First-principles data

Crystal	Symmetry	Functional	Result
Th2ZnAs2O2	P-4m2	DFT (r2SCAN)	volume of the conventional unit cell 134.3 Å³; number of atoms in the cell 7; volume per atom 19.18 Å³
TaWC₂	P4/mmm, no. 123	MACE-MPA-0 (machine-learned potential)	volume of the conventional unit cell (Z = 1) 43.20 Å³
RbNiO₂	I4̄2d, no. 122	r2SCAN+rVV10	volume of the conventional unit cell (Z = 4) 249.9 Å³; volume per atom 15.62 Å³
MgAg₂Te₂	P3̄m1, no. 164	AM05	volume of the conventional unit cell (Z = 1) 124.7 Å³; volume per atom 24.94 Å³
Ge₂CO₆	C2, no. 5	PBE+rVV10L	volume of the conventional unit cell (18 atoms) 203.9 Å³
neon	Fm3̄m, no. 225	PET-MAD-S 1.6+D3(BJ) (machine-learned potential)	volume of the conventional unit cell 67.78 Å³; number of atoms in the cell 4
Cs₂KLuCl₆	Fm3̄m, no. 225	DFT (PBEsol)	volume of the conventional unit cell 1328 Å³; number of formula units Z 4
Sr₃Al₂As₄	C2/c, no. 15	PET-OMAD-S+D3(BJ) (machine-learned potential)	volume of the conventional unit cell 906.2 Å³; number of formula units Z 4
ordered Sn₀.₅Ge₀.₅Te	R3m, no. 160	DFT (r2SCAN)	volume of the conventional unit cell (hexagonal axes) 395.5 Å³; number of atoms in the cell 12
Ti2SiGe3	C2221	DFT (PBE)	volume of the conventional unit cell 378.6 Å³; number of formula units Z 4
Hf3C2As2	R-3m	DFT (r2SCAN)	volume of the conventional unit cell (hexagonal axes) 319.8 Å³; number of formula units Z 3; volume per atom 15.23 Å³
CH₃Cl	P2₁/c, no. 14	r2SCAN+D3(BJ)	volume of the conventional unit cell (Z = 4) 240.9 Å³
HoNi6Pt24Pb	P4/mmm	DFT (r2SCAN)	volume of the conventional unit cell (Z = 1) 481.0 Å³
D03 FeCo₃	-	MEAM (force field)	volume of the conventional unit cell (16 atoms) 180.6 Å³
NaBaHfBiO₆	F4̄3m, no. 216	DFT (r2SCAN)	volume of the conventional unit cell (40 atoms) 568.6 Å³; volume per atom 14.21 Å³
ZnInGe	P4/nmm, no. 129	PET-OMAD-S (machine-learned potential)	volume of the conventional unit cell 118.9 Å³; number of atoms in the cell 6; volume per atom 19.81 Å³